Crystal  Space group  System  Theory  Result
RbLiHfS3  Cmcm  Co on Hf's site, in the growth that favours it most  r²SCAN with HSE06 band edges  defect formation enthalpy with the Fermi energy at midgap 1.53 eV
Br6CaNaTl  P-31c  -  r²SCAN+rVV10  E_above_hull 16 meV atom⁻¹; E_coh 3.03 eV per atom; theoretical density 4.39 g/cc; ΔEf with SOC -1.396 eV per atom